First-principles data

tetragonal Cu4SiP8 (I41/a), valence-band holes / r2SCAN + SOC (remark: The undoped crystal's own electrons and holes change the coefficient by 10 μV/K or more up to 10¹⁸ per cm³ at 900 K, and the second set's often at heavier doping and lower temperature too. Those values hang on the gap, and on giving electrons and holes the same relaxation time. r2SCAN usually makes a gap too narrow. HSE06 gives these bands a gap of 1.91 eV) / 300 K Seebeck coefficient when doped to 1e+18 carriers per cubic centimeter 644 μV K⁻¹ / 300 K Seebeck coefficient when doped to 1e+19 carriers per cubic centimeter 446 μV K⁻¹ / 300 K Seebeck coefficient when doped to 1e+20 carriers per cubic centimeter 250 μV K⁻¹ / 300 K Seebeck coefficient when doped to 1e+21 carriers per cubic centimeter 77 μV K⁻¹
orthorhombic Ce(AsO4)F (Pnma), valence-band holes / r2SCAN + SOC / 300 K Seebeck coefficient when doped to 1e+18 carriers per cubic centimeter 637 μV K⁻¹ / 300 K Seebeck coefficient when doped to 1e+19 carriers per cubic centimeter 439 μV K⁻¹ / 300 K Seebeck coefficient when doped to 1e+20 carriers per cubic centimeter 246 μV K⁻¹ / 300 K Seebeck coefficient when doped to 1e+21 carriers per cubic centimeter 85 μV K⁻¹
rhombohedral scandium iridium silicide ScIr3Si7 (R-3c), electrons as charge carriers / r2SCAN + SOC (remark: The undoped crystal's own electrons and holes change the coefficient by 10 μV/K or more up to 10²⁰ per cm³ at 300 K, up to 10²¹ at 600 K and up to 10²¹ at 900 K, and the second set's often at heavier doping and lower temperature too. Those values hang on the overlap, and on giving electrons and holes the same relaxation time. HSE06 gives these bands no gap) / 300 K Seebeck coefficient when doped to 1e+18 carriers per cubic centimeter -41 μV K⁻¹ / 300 K Seebeck coefficient when doped to 1e+19 carriers per cubic centimeter -43 μV K⁻¹ / 300 K Seebeck coefficient when doped to 1e+20 carriers per cubic centimeter -52 μV K⁻¹ / 300 K Seebeck coefficient when doped to 1e+21 carriers per cubic centimeter -38 μV K⁻¹
cubic Sc2O3 (Ia-3), holes / HSE06 + SOC / 300 K Seebeck coefficient when doped to 1e+18 carriers per cubic centimeter 751 μV K⁻¹ / 300 K Seebeck coefficient when doped to 1e+19 carriers per cubic centimeter 553 μV K⁻¹ / 300 K Seebeck coefficient when doped to 1e+20 carriers per cubic centimeter 355 μV K⁻¹ / 300 K Seebeck coefficient when doped to 1e+21 carriers per cubic centimeter 163 μV K⁻¹
triclinic ordered Ba0.75Sr0.25Si2O2N2 (P1), electrons as charge carriers / HSE06 + SOC / 300 K Seebeck coefficient when doped to 1e+18 carriers per cubic centimeter -521 μV K⁻¹ / 300 K Seebeck coefficient when doped to 1e+19 carriers per cubic centimeter -322 μV K⁻¹ / 300 K Seebeck coefficient when doped to 1e+20 carriers per cubic centimeter -128 μV K⁻¹ / 300 K Seebeck coefficient when doped to 1e+21 carriers per cubic centimeter -16 μV K⁻¹
Pb3GeO5 (P21), electrons / r2SCAN + SOC / 300 K Seebeck coefficient when doped to 1e+18 carriers per cubic centimeter -492 μV K⁻¹ / 300 K Seebeck coefficient when doped to 1e+19 carriers per cubic centimeter -295 μV K⁻¹ / 300 K Seebeck coefficient when doped to 1e+20 carriers per cubic centimeter -117 μV K⁻¹ / 300 K Seebeck coefficient when doped to 1e+21 carriers per cubic centimeter -38 μV K⁻¹
BaO (P63/mmc), holes / r2SCAN + SOC / 300 K Seebeck coefficient when doped to 1e+18 carriers per cubic centimeter 664 μV K⁻¹ / 300 K Seebeck coefficient when doped to 1e+19 carriers per cubic centimeter 466 μV K⁻¹ / 300 K Seebeck coefficient when doped to 1e+20 carriers per cubic centimeter 273 μV K⁻¹ / 300 K Seebeck coefficient when doped to 1e+21 carriers per cubic centimeter 109 μV K⁻¹
wurtzite CuI, electrons as charge carriers / r2SCAN + SOC / 300 K Seebeck coefficient when doped to 1e+18 carriers per cubic centimeter -278 μV K⁻¹ / 300 K Seebeck coefficient when doped to 1e+19 carriers per cubic centimeter -110 μV K⁻¹ / 300 K Seebeck coefficient when doped to 1e+20 carriers per cubic centimeter -29 μV K⁻¹